Compound, Symmetry, Method, Result
double perovskite Sr₂FeIrO₆, "C2/m, No. 12", r2SCAN+U, ΔE_hull 0.0 meV/atom; density of states at the Fermi level 0.23 per eV per atom; γ_band 5.4 mJ/(mol K²); crystallographic density Dx 7.08 g/cc; spin-orbit-corrected formation energy per atom -2.170 eV per atom
Ti₃Bi₂, "R3̄m, No. 166", PBEsol+DMFT, γel 8.750 mJ/(mol K²)